Calculated properties

r²SCAN run on Hf3AlC (space group Cmcm) finished: spectral bandwidth of optical hyperbolicity = 0.01 eV, metric chroma (C*) = 5, lightness L* = 73, a* value = -1, CIE b* = 5, lowest principal plasma energy = 2.54 eV
r2SCAN+rVV10 run on Sr2MgCl6 (space group P21/c) finished: b-axis electron effective mass = 0.38 mₑ, electron effective mass at 16° from the a axis = 0.40 mₑ, me* (16° from c*) = 0.41 mₑ
r2SCAN+rVV10 shifted to the HSE06 gap run on K3GdAs2S8 (space group C2/c) finished: refractive index at 589 nm in a direction 31° from the a axis = 2.14, refractive index at 589 nm at 58° to the c axis = 2.24, index of refraction along b at a wavelength of 589 nm = 2.27
HSE run on AgCoSe2 (space group I-42d) finished: density of electronic states g(E) within roughly 0.2 eV on either side of the Fermi level = 0.314 states/eV per atom, spin polarization ratio near the Fermi energy = -63.80 %, maximum site-projected spin moment = 2.616 μ_B
r2SCAN+rVV10 run on C15H12N2O (space group P21) finished: carbon 2p occupation number per atom = 2.8, occupied C 2p band center relative to the valence band maximum = -4.95 eV, hydrogen 1s occupation number per atom = 0.7, occupied H 1s band center relative to the valence band maximum = -5.90 eV, oxygen 2p occupation number per atom = 4.6, occupied O 2p band center relative to the valence band maximum = -3.79 eV
rev-vdW-DF2 run on NbP6O12 (space group R-3), -1.2% biaxial strain in the (0001) plane finished: volume per atom = 14.1 Å³ per atom
r²SCAN run on Sc4BiPTe2 (space group P2/m) finished: average imaginary part of the interband relative permittivity (800–2500 nm) = 8.6
r²SCAN run on CaY2ScSe4 (space group P2/m) finished: density of states at the Fermi energy = 0.49 per eV per atom
r²SCAN run on VCoAs (space group P-62m) finished: net spin moment = 0.00 μB/atom
r²SCAN run on Sr3Ni6As4P2 (space group Immm) finished: real part ε1 of the complex permittivity for 633 nm light = -3.1, imaginary part of the dielectric constant at a wavelength of 633 nm = 11
r2SCAN+rVV10 run on PdVTe2 (space group Pmna) finished: nearest-neighbour bond length d(Pd–Te) = 2.60 Å, nearest-neighbour bond length d(Pd–V) = 2.78 Å
r²SCAN run on TiVWCo9 (space group R3m), -2.4% biaxial strain in the (11-20) plane (remark: doubtful) finished: total energy per atom referenced to zero strain = 22.00 meV atom⁻¹
r²SCAN run on non-crystalline Co–Zr–Fe–Ni (62 at.% Co, 17 at.% Zr, 14 at.% Fe and 7 at.% Ni) (remark: a learned potential made the glass; this method failed its lab check) finished: κL(300 K) = 0.85 W m-1 K-1
HISS run on MgCdZn2Se2S2 (space group C2) finished: lowest q = 0 optical phonon frequency ν_opt (minus sign if imaginary) = 72.47 cm-1
HSE06+BSE run on Cs2PdH4 (space group P42/mnm), +3.6% uniaxial strain along [001] finished: energy of the lowest optically active exciton = 3.023 eV
r2SCAN+rVV10 run on monolayer SnSe2 on Pd(100) (remark: the sheet didn't stay whole) finished: unrelaxed separation energy per unit area = 4.402 J m-2, vertical distance between the monolayer and the surface = 1.596 Å, work function Φ of the contact = 5.164 eV, vacuum level with the sheet relative to that without it = -0.016 eV
r2SCAN+rVV10 run on Ba2Ca2P2O (space group I4/mmm), at 600 K finished: κL along a = 2.5 W m-1 K-1, b-direction phonon thermal conductivity kph = 2.5 W m-1 K-1, lattice part of the thermal conductivity along c = 1.5 W m-1 K-1
r2SCAN+rVV10 run on RbNa3Ca4Br12 (space group Im-3) finished: frequency of the uppermost Br NQR line = 27.8 MHz
vdW-DF3-opt2 run on filled skutterudite CeFe4P12 (space group Im-3) finished: c33 = 362 GPa, c44 = 130 GPa, c66 = 130 GPa
r²SCAN run on HfMn3Pd12 (space group Im-3m) finished: net spin moment = 0.87 μB/atom
r²SCAN run on Ru2CrSi (space group Fm-3m) finished: mean local plus induced spin moment per Cr atom = 2.06 μ_B
r²SCAN run on Ir2FeGa (space group I4/mmm) finished: volume per atom = 13.7 Å³ per atom
r²SCAN run on NaPr2OsO6 (space group P21/c) (remark: 4f levels left out; 4f moments left out) finished: slope of Eg versus pressure = -8.8 meV/GPa, computed bandgap volume deformation potential αV = 1.09 eV, computed hydrostatic deformation potential of the lowest direct gap (dE/d ln V) = 1.09 eV, d ln μ/d ln V of the magnetic moment μ = 0.08, bulk modulus under hydrostatic loading = 123 GPa
r²SCAN run on La3Mg7Cu4 (space group C2/m) finished: average Bader volume per La atom = 26.7 Å^3, average Bader volume per Mg atom = 11.5 Å^3, average Bader volume per Cu atom = 38.6 Å^3
r2SCAN with spin–orbit coupling run on BaCu3InS4 (space group Ama2), holes (remark: The undoped crystal's own electrons and holes change the coefficient by 10 μV/K or more up to 10¹⁸ per cm³ at 900 K, and the second set's often at heavier doping and lower temperature too. Those values hang on the gap, and on giving electrons and holes the same relaxation time. r2SCAN usually makes a gap too narrow. HSE06 gives these bands a gap of 2.03 eV) finished: thermoelectric power (TEP) at 300 K with doping of 1e+18 per cubic centimetre = 604 μV/K, thermoelectric power (TEP) at 300 K with doping of 1e+19 per cubic centimetre = 407 μV/K, thermoelectric power (TEP) at 300 K with doping of 1e+20 per cubic centimetre = 219 μV/K, thermoelectric power (TEP) at 300 K with doping of 1e+21 per cubic centimetre = 62 μV/K
r2SCAN+rVV10 run on RbAgNpS3 (space group Cmcm) finished: nearest-neighbour bond length d(Ag–S) = 2.47 Å, nearest-neighbour bond length d(Np–S) = 2.74 Å, nearest-neighbour bond length d(Rb–S) = 3.31 Å
HSE run on CsPbBr3 (space group R-3c), -3% biaxial strain in the (0001) plane finished: strain perpendicular to the (0001) plane = 4.488 %
r²SCAN run on Ba3InSb2O9 (space group P-3m1) finished: barium 5p occupation number per atom = 5.9, normalized first moment of the occupied Ba 5p projected density of states about EF = -13.46 eV, indium 5s occupation number per atom = 0.5, normalized first moment of the occupied In 5s projected density of states about EF = -7.70 eV, indium 5p occupation number per atom = 0.7, normalized first moment of the occupied In 5p projected density of states about EF = -6.20 eV
HSE run on Sc3ZnN (space group Pm-3m) (remark: without LO-TO splitting) finished: highest Γ-point phonon frequency = 468 cm-1
BEEF-vdW run on TaNb2MoW12 (space group Fmmm) finished: density of electronic states g(E) within roughly 0.4 eV on either side of the Fermi level = 0.434 states/eV per atom
PBEsol+DMFT run on Ta14WMo (space group P4/mmm) finished: largest long-lived d-shell local moment in the paramagnetic state = 0.083 μ_B, largest instantaneous d-shell moment m_inst = 1.739 μ_B
r2SCAN+U+rVV10 run on MnPdO4 (space group C2/m), at 300 K finished: median heat-carrier speed in the most thermally conductive direction = 3.8 km s⁻¹, median lifetime of heat-carrying phonons along the direction of highest thermal conductivity = 21 ps